DFT (PBEsol) predicts that VPdGe (vanadium palladium germanide) in Pnma has a calculated band gap of 0.0 eV.
DFT (r2SCAN) predicts that PtAg2Au6 intermetallic in C2/m has an interband ε2 (0.5 eV) of 57, an interband ε2 (0.75 eV) of 28, an interband ε2 (1 eV) of 12, an interband ε2 (1.25 eV) of 9.5, an interband ε2 (1.5 eV) of 9.9 and an interband ε2 (2 eV) of 10.
DFT (r2SCAN) predicts that SrInIrO6 in P-31c has a plasma frequency of 1.24 eV, a rms Fermi velocity of 1.32 ×10⁵ m/s, a resistivity times mean free path of 46.3 ×10⁻¹⁶ Ω m², a lowest plasma frequency of 0.82 eV, a highest plasma frequency of 1.40 eV and a resistivity times mean free path along best axis of 37.9 ×10⁻¹⁶ Ω m².
DFT (PBEsol) gives In2Al5As6Sb in R3m (under biaxial strain of -2.25% in the (0001) plane, other dimensions fixed) a lowest optical phonon at the zone centre (negative if imaginary) of 22.28 cm⁻¹.
optPBE-vdW predicts that TaMnIrAl in F-43m (+1.5% uniaxial strain along [111]) has a lowest optical phonon at the zone centre (negative if imaginary) of 156.1 cm⁻¹.
DFT (r2SCAN) gives MnPd4Au intermetallic in C2/m a resistivity times mean free path along worst axis of 14.6 ×10⁻¹⁶ Ω m².
DFT (r2SCAN) gives the (102) surface of DyAsTe in Pnma (top layer As, then Te) an outer atoms move out from slab middle (As) of 0.08 Å.
DFT (PBEsol) gives Hf3TiZr4N2 (hafnium titanium zirconium nitride) in Fmmm an energy of formation of -0.8 eV/atom.